Simulation summary

YAgZn4 in P6/mmm, No. 191 | r2SCAN | spectral reflectance R(λ) at 450 nm 47 % | spectral reflectance R(λ) at 550 nm 68 % | spectral reflectance R(λ) at 633 nm 76 % | spectral reflectance R(λ) at 650 nm 77 %
Zr3Pd4Zn4 in Immm, No. 71 | r2SCAN | spectral reflectance R(λ) at 450 nm 50 % | spectral reflectance R(λ) at 550 nm 60 % | spectral reflectance R(λ) at 633 nm 61 % | spectral reflectance R(λ) at 650 nm 62 %
ZrTi5N4 in C2/m | r2SCAN | spectral reflectance R(λ) at 450 nm 50 % | spectral reflectance R(λ) at 550 nm 53 % | spectral reflectance R(λ) at 633 nm 57 % | spectral reflectance R(λ) at 650 nm 58 %
ordered Ta0.5Nb2.5C2 in C2/m, No. 12 | r2SCAN | spectral reflectance R(λ) at 450 nm 47 % | spectral reflectance R(λ) at 550 nm 51 % | spectral reflectance R(λ) at 633 nm 52 % | spectral reflectance R(λ) at 650 nm 53 %
Ca3Pd8Sb in R3m | r2SCAN | spectral reflectance R(λ) at 450 nm 49 % | spectral reflectance R(λ) at 550 nm 51 % | spectral reflectance R(λ) at 633 nm 58 % | spectral reflectance R(λ) at 650 nm 59 %
tulameenite (FePt2Cu) | r2SCAN | spectral reflectance R(λ) at 450 nm 64 % | spectral reflectance R(λ) at 550 nm 62 % | spectral reflectance R(λ) at 633 nm 64 % | spectral reflectance R(λ) at 650 nm 63 %
Sc3Mg4Au4 in Immm | r2SCAN | spectral reflectance R(λ) at 450 nm 52 % | spectral reflectance R(λ) at 550 nm 63 % | spectral reflectance R(λ) at 633 nm 64 % | spectral reflectance R(λ) at 650 nm 65 %
ordered ScHf0.5Zr0.5 in Pmm2, No. 25 | r2SCAN | spectral reflectance R(λ) at 450 nm 45 % | spectral reflectance R(λ) at 550 nm 53 % | spectral reflectance R(λ) at 633 nm 58 % | spectral reflectance R(λ) at 650 nm 59 %
ordered Ba0.5Sr0.5PtSn2 in Amm2, No. 38 | r2SCAN | spectral reflectance R(λ) at 450 nm 44 % | spectral reflectance R(λ) at 550 nm 43 % | spectral reflectance R(λ) at 633 nm 44 % | spectral reflectance R(λ) at 650 nm 44 %
TaPdSe5 in Cmcm | r²SCAN+rVV10 | spectral reflectance R(λ) at 450 nm 42 % | spectral reflectance R(λ) at 550 nm 47 % | spectral reflectance R(λ) at 633 nm 49 % | spectral reflectance R(λ) at 650 nm 50 %
YbNi2Si2 in I4/mmm | r2SCAN | spectral reflectance R(λ) at 450 nm 35 % | spectral reflectance R(λ) at 550 nm 47 % | spectral reflectance R(λ) at 633 nm 57 % | spectral reflectance R(λ) at 650 nm 61 %
Y3ZrIr4 in P4/mmm, No. 123 | r2SCAN | spectral reflectance R(λ) at 450 nm 36 % | spectral reflectance R(λ) at 550 nm 45 % | spectral reflectance R(λ) at 633 nm 59 % | spectral reflectance R(λ) at 650 nm 60 %